Calculated properties

With PBE+U, we obtain for FeSbO4 (ferric antimonate) (Cm) a unit cell volume of 416.9 Å³ and a number of formula units Z of 6.
Calculations on BaTaO3 (Pm-3m) with SCAN yield a cell volume of 68.43 Å³ and a number of formula units Z of 1.
With DFT-PBE, we obtain for HfTaN2 (P-6m2) a unit-cell volume (Z = 1) of 44.68 Å³.
Calculations on KTaF6 (R-3) with DFT-r2SCAN yield a cell volume V (hexagonal axes, Z = 3) of 361.0 Å³ and a volume per atom of 15.04 Å³.
Calculations on wurtzite beryllium monoxide with SCAN yield a volume of the conventional unit cell (4 atoms) of 27.32 Å³.
Calculations on BaZnF4 (barium zinc fluoride) (R-3m) with SevenNet-0 (machine-learned potential) yield a unit cell volume (hexagonal axes, Z = 3) of 282.3 Å³.
With PET-MAD-S 1.6 (machine-learned potential), we obtain for Ni2Ge (dinickel germanide) (P6_3/mmc) a unit cell volume (6 atoms) of 68.87 Å³.
With DFT-PBE, we obtain for MgZnMo2O8 (P2) a volume of the unit cell of 135.4 Å³, a number of formula units Z of 1 and a volume per atom of 11.28 Å³.
Calculations on MnPb (P2_13) with DFT-HSE06 yield a unit cell volume of 190.4 Å³ and a number of atoms in the cell of 8.
With PET-MAD-S 1.6 (machine-learned potential), we obtain for Y4Pb5Ge (C2/m) a volume of the unit cell of 565.0 Å³ and a number of formula units Z of 2.
With DFT-PBEsol, we obtain for ordered PbZr0.5Ti0.5O3 (Amm2) a unit cell volume (20 atoms) of 269.4 Å³.
With DFT-PBEsol, we obtain for Cd2ZnSe3 (I-4m2) a cell volume V of 314.2 Å³ and a number of formula units Z of 2.